r2SCAN+rVV10 gives the bismuth iridium selenide Bi₂IrSe₅ in P2/m a cell volume (32 atoms) of 818.6 Å³ and a volume per atom of 25.58 Å³. AM05 predicts that Cu₂AgZn intermetallic in P4/mmm has a cell volume of 52.82 Å³ and a number of atoms in the cell of 4. r2SCAN predicts that Pt3Zn5Sn2 in P4/mmm has a cell volume (Z = 1) of 170.2 Å³. r2SCAN predicts that ErAsSe in Pnma has a cell volume of 260.9 Å³ and a number of atoms in the cell of 12. MACE-MPA-0 (machine-learned potential) gives beta-cristobalite SiO₂ in I4̄2d a cell volume (Z = 4) of 189.6 Å³ and a volume per atom of 15.80 Å³. r2SCAN+rVV10 predicts that the lead hafnium tin oxide Pb₃HfSn₂O₉ in P3̄ has a cell volume of 492.3 Å³ and a number of formula units Z of 2. r2SCAN gives La3Pd2Ge2 in Immm a cell volume (14 atoms) of 357.0 Å³ and a volume per atom of 25.50 Å³. r2SCAN gives LaRhZnSi2 in I-4m2 a cell volume (10 atoms) of 178.3 Å³ and a volume per atom of 17.83 Å³.